DFT results

| Compound | Space group | Method | Optical dielectric constant (real part, 633 nm) | Imaginary part of the dielectric function at 633 nm |
|---|---|---|---|---|
| tetragonal SrTiPd6 | P4/mmm | r2SCAN meta-GGA | -5.6 | 31 |